Computed values

CsNaTlAs (Imm2, orthorhombic) / r2SCAN shifted to the HSE06 gap with spin–orbit coupling / n(0) 3.17 / electronic contribution to the dielectric constant 10.0 / RI at 589 nm 2.89 / long-wavelength birefringence 1.179 / birefringence value (Δn) at λ = 589 nm 1.190 / direct optical absorption onset E_onset at 1 μm⁻¹ 0.59 eV
Cs₃RbNa₂As₂ (P3m1, trigonal), in the Cs₃RbNa₂P₂ lattice / DFT (PBEsol) / lowest ω_opt(Γ) (< 0 if imaginary) 34.50 1/cm
La₂ScPd₂ (P4/mbm, tetragonal) / DFT (r2SCAN) / L* value 77 / redness (a*) -3 / colour coordinate b* 2 / C* value in CIELAB color space 3
La₃InO₆ (Cmc2₁, orthorhombic), O self-interstitial / r2SCAN with HSE06 band edges / (2+/+) level relative to the valence band maximum 0.65 eV / (2+/+) level's depth below the conduction band minimum 3.63 eV / (+/0) level relative to the valence band maximum 0.91 eV / (+/0) level's depth below the conduction band minimum 3.37 eV / (0/2-) level relative to the valence band maximum 2.08 eV / (0/2-) level's depth below the conduction band minimum 2.20 eV
K₃Er₃ZrS₈ (R-3m, rhombohedral) / r2SCAN+rVV10 (remark: 4f levels left out) / ΔE_hull 0.0 meV per atom / calculated density 4.13 g/cm³
V (Im-3m), Bi substituting for V, 1 in 32 / vdW-DF-cx (remark: doubtful: it includes the strain energy of another functional's geometry) / substitution energy 0.63 eV
SrAu₂SnSe₄ (I222, orthorhombic), electron transport / r2SCAN with spin–orbit coupling (remark: The undoped crystal's own electrons and holes change the coefficient by 10 μV/K or more up to 10¹⁸ per cm³ at 900 K, and the second set's often at heavier doping and lower temperature too. Those values hang on the gap, and on giving electrons and holes the same relaxation time. r2SCAN usually makes a gap too narrow. HSE06 gives these bands a gap of 1.28 eV) / peak relaxation-time-normalized power factor at 300 K with S at least 100 μV K⁻¹ in absolute value 5.9 ×10¹⁰ W/(m K² s)
Y₅SnBi₄ (I4/m, tetragonal) / r2SCAN+rVV10 / nearest-neighbour Y–Sn distance 3.10 Å / nearest-neighbour Y–Bi distance 3.14 Å